Calculated properties

We ran r²SCAN+rVV10 on NaInTeS in Cc and found that its cell volume V (16 atoms) is 480.8 Å³ and its volume per atom is 30.05 Å³.
We ran r²SCAN+D4 on trigonal PtAg2Cl6 in P-31m and found that its cell volume V is 197.7 Å³ and its number of atoms in the cell is 9.
When tetragonal Ga2BiLaO6 in P4/mmm is calculated with PBE, the cell volume V (Z = 1) is 119.5 Å³.
When Hf3P in Cmcm is calculated with r2SCAN, the cell volume V is 306.0 Å³, the number of formula units Z is 4 and the volume per atom is 19.12 Å³.
We ran PET-OMat-S (machine-learned potential) on Ni2CuGa in I-4m2 and found that its cell volume V (Z = 2) is 93.90 Å³ and its volume per atom is 11.74 Å³.
When LiY2Mg2AlB12 in Pmc21 is calculated with r2SCAN, the cell volume V is 356.8 Å³ and the number of atoms in the cell is 36.
We ran PBEsol on SrNiCoSn2 in P4/nmm and found that its cell volume V (Z = 2) is 201.2 Å³ and its volume per atom is 20.12 Å³.
When cubic Si7C8P in F-43m is calculated with r2SCAN, the cell volume V is 652.2 Å³ and the number of atoms in the cell is 64.
When hexagonal AgBaSi in P63/mmc is calculated with PBEsol, the cell volume V is 161.2 Å³ and the number of formula units Z is 2.
When cubic NiMn2Cr in Fm-3m is calculated with MEAM (force field), the cell volume V is 190.4 Å³ and the number of formula units Z is 4.
We ran PBE on PdZrP2 in P4/nmm and found that its cell volume V (Z = 2) is 128.7 Å³.
We ran r2SCAN on tetra-auricupride (CuAu) and found that its cell volume V (Z = 1) is 29.07 Å³ and its volume per atom is 14.54 Å³.
When orthorhombic MoTi3N2 in C2221 is calculated with PBE, the cell volume V is 300.9 Å³ and the number of formula units Z is 4.
When CuAu-ordered Ga0.5Al0.5As is calculated with PBE, the cell volume V (4 atoms) is 94.66 Å³.
When orthorhombic InRh2Y2 in Immm is calculated with r2SCAN, the cell volume V is 212.6 Å³ and the number of formula units Z is 2.
When tetragonal NbTaN2 in P4/mmm is calculated with PBE, the cell volume V is 42.79 Å³ and the number of formula units Z is 1.